DFT results

At the hybrid DFT (HSE06) level, InGeTe<sub>3</sub> in P-31m shows a theoretical direct band gap of 1.30 eV.

According to r²SCAN+rVV10, Tl2Dy2ZrSe6 in C2/m (remark: 4f levels left out) has a theoretical direct band gap of 1.70 eV, a theoretical E<sub>g</sub>^SOC of 1.09 eV and a theoretical smallest same-k valence-to-conduction gap with SOC of 1.63 eV.